Computed values

Task: estimate the r²SCAN with spin–orbit coupling result for electron carriers in ErPtSb [No. 216] (remark: The undoped crystal's own electrons and holes change the coefficient by 10 μV/K or more up to 10¹⁸ per cm³ at 600 K and up to 10¹⁹ at 900 K, and the second set's often at heavier doping and lower temperature too. Those values hang on the gap, and on giving electrons and holes the same relaxation time. In the DFT code and without spin-orbit coupling, HSE06 gives these bands a gap of 0.67 eV).
Answer: absolute Seebeck coefficient S(T = 900 K) at doping level N = 1e+18 cm⁻³ -7 μV/K, absolute Seebeck coefficient S(T = 900 K) at doping level N = 1e+19 cm⁻³ -155 μV/K, absolute Seebeck coefficient S(T = 900 K) at doping level N = 1e+20 cm⁻³ -276 μV/K and absolute Seebeck coefficient S(T = 900 K) at doping level N = 1e+21 cm⁻³ -165 μV/K

Task: estimate the r²SCAN with spin–orbit coupling result for ordered Cs0.5Rb1.5MgSn [No. 6].
Answer: r2SCAN+SOC band gap 0.44 eV